Computed values

Crystal & Space group & Case & Functional & Upper cut-off frequency enclosing 50% of the integrated spectral thermal conductivity κ(ω) for 100 nm grains [cm⁻¹] & Upper cut-off frequency enclosing 90% of the integrated spectral thermal conductivity κ(ω) for 100 nm grains [cm⁻¹] \\
\hline
strontium platinum hydride (Sr2PtH6) & Cmce, orthorhombic & temperature: 300 K & r2SCAN & 79 & 147 \\
ordered Ta0.5Nb0.5ON & C2/m, monoclinic & temperature: 300 K & r2SCAN & 89 & 333 \\
BaZnOSe & Cmcm & at 300 K & r2SCAN & 60 & 213 \\
clinopyroxene ZnSiO3 & - & temperature: 600 K & r2SCAN & 149 & 758 \\
MnCrTiP3O12 & R3c, rhombohedral & temperature: 600 K & r2SCAN+U & 71 & 286 \\
barium manganese selenide (Ba2MnSe3) & Pnma, orthorhombic & temperature: 600 K & r2SCAN+rVV10 & 43 & 95 \\
tungsten oxide (WO3) & P212121, orthorhombic & temperature: 300 K & r2SCAN & 92 & 302 \\
yavapaiite-type BaGeP2O8 & C2/m, monoclinic & temperature: 600 K & r2SCAN & 122 & 450 \\